DFT results

Compound  Space group  Theory  Wad on Cu(001) (r²SCAN+rVV10) [J m-2]  Interface energy with Cu(001) (r2SCAN+rVV10) [J m-2]  Wetting ratio with the copper (001) surface calculated using r2SCAN with the rVV10 van der Waals correction
HfN₅Y₄  I4/m  r²SCAN+rVV10  1.70  1.74  0.42